Crystal  Symmetry  Functional  net magnetization [μ_B/atom]
MgCoB2O5  P-1, no. 2  r²SCAN+U  0.00
Ba2CaMoO6  Fm-3m, no. 225  r²SCAN+rVV10  0.00
ScFe6Co6  C2/m  DFT (r2SCAN)  2.09
rhombohedral Sb2Te3  R-3m  r²SCAN+rVV10  0.00